{"formula": "W₂Al₃", "sg": "I4/mmm", "xc": "PET-MAD-S 1.6 (machine-learned potential)", "volume [Å³ per atom]": 15}
{"formula": "Si₂O₃(OH)₂", "sg": "Ccc2", "xc": "DFT (r2SCAN)", "volume [Å³ per atom]": 14}
{"formula": "ScAl2N3", "sg": "P3m1", "xc": "r2SCAN+SOC", "calculated smallest direct gap [eV]": 3.543}
{"formula": "Ca₂GaAlSi₂", "sg": "P3m1", "xc": "PBEsol with the coupling to phonons", "Sommerfeld coefficient γ [mJ/(mol K²)]": 11.56}
{"formula": "Li₂CaTe₂", "sg": "P-3m1", "xc": "an independent-particle absorption spectrum (r2SCAN, shifted to HSE06's gap)", "electronic permittivity by independent particles": 5.33, "Abbe number": 12.1, "spread of the onset of absorption between polarisations [eV]": 0.00, "calculated height of the onset of absorption above the band gap [eV]": 0.76}
{"formula": "antifluorite Na₂Se", "case": "at 3 GPa", "xc": "DFT-PBEsol", "lowest optical phonon at the zone centre (negative if imaginary) [cm⁻¹]": 190.2, "mean lattice thermal conductivity at 300 K [W/(m K)]": 7.588, "mean lattice thermal conductivity at 300 K with a single isotope of each element [W/(m K)]": 7.708}
{"formula": "CaPbO₂", "sg": "C2/c", "xc": "DFT (r2SCAN)", "density [g/cm³]": 7.21, "energy above competing phases [meV/atom]": 119, "cohesive energy [eV/atom]": 4.76}
{"formula": "NaGeBr3", "sg": "R3c", "xc": "r2SCAN+rVV10", "energy of formation [eV per atom]": -1.0}
{"formula": "LiThRhSn", "sg": "F-43m", "xc": "DFT (r2SCAN)", "density [g/cm³]": 9.59, "energy above competing phases [meV/atom]": 50, "cohesive energy [eV/atom]": 4.80}
{"formula": "SrGaSn", "sg": "P3m1", "xc": "DFT (r2SCAN)", "share of sunlight that a flat surface absorbs [%]": 55, "plasmonic quality −ε1/ε2 at 532 nm": 0.00, "reflectance at 532 nm [%]": 42, "transmittance of daylight through a film 10 nm thick [%]": 29, "contrast of the reflectance between polarisations at 532 nm [points]": 24}
{"formula": "B2 RhAl", "sg": "Pm-3m", "xc": "DFT (LDA)", "elastic constant C44 [GPa]": 123.8, "Poisson's ratio (Hill average)": 0.301, "longitudinal speed of sound in a polycrystal [km/s]": 6.605, "transverse speed of sound in a polycrystal [km/s]": 3.521, "elastic Debye temperature [K]": 499.3}
{"formula": "PbGa2GeS6", "sg": "P1", "xc": "r2SCAN+rVV10", "static permittivity": 14}
{"formula": "Al₃Sn", "sg": "C2/m", "xc": "WC", "density of states at the Fermi level [states/eV per atom]": 0.435, "mean Fermi velocity [10⁵ m/s]": 11.16}
{"formula": "K₄Po₃", "sg": "P6₃/mmc", "xc": "r2SCAN+rVV10", "net moment [μB per atom]": 0.0}
{"formula": "Mn₃CrO₈", "sg": "P2/m", "xc": "r2SCAN+U", "density [g/cm³]": 5.12, "energy above competing phases [meV/atom]": 8}
{"formula": "Pb₂FeWO₆", "sg": "Fm-3m", "xc": "DFT (r2SCAN)", "energy of formation [eV per atom]": -1.7}
{"formula": "Sc₃MgH₄", "sg": "P4/mmm", "xc": "DFT-PBE", "volume [Å³ per atom]": 13}
{"formula": "half-Heusler YNiBi", "sg": "F-43m", "xc": "DFT (LDA)", "volume [Å³ per atom]": 21}
{"formula": "ZnCdS2", "sg": "P-4m2", "xc": "PET-OMAD-S (machine-learned potential)", "bulk modulus [GPa]": 67}
{"formula": "Ra₂SrHf₃O₉", "sg": "P2₁/c", "xc": "DFT (r2SCAN)", "energy of formation [eV per atom]": -3.6}
{"formula": "YBiTeI", "sg": "R-3m", "xc": "r2SCAN+rVV10", "energy of formation [eV per atom]": -1.2}
{"formula": "MgIn₂SnP₄", "sg": "P-42m", "xc": "G0W0@r2SCAN (with r2SCAN's spin-orbit coupling added)", "calculated least direct gap by G0W0 with spin-orbit coupling [eV]": 1.59, "calculated excess of the least direct gap over the band gap by G0W0 with spin-orbit coupling [eV]": 0.00}
{"formula": "RbCo2TeO6", "sg": "P312", "xc": "r2SCAN+rVV10", "density [g/cm³]": 4.72, "cohesive energy [eV/atom]": 4.44}
{"formula": "alpha-KBH₄", "sg": "F-43m", "xc": "r2SCAN, of the electrons alone, at long wavelengths", "refractive index": 1.508, "birefringence": 0.000, "experiment": "refractive index 1.494 (cubic, at 589 nm)"}